{"formula": "AgBC4PN3", "sg": "R3m", "xc": "PBEsol", "B_0 [GPa]": 42}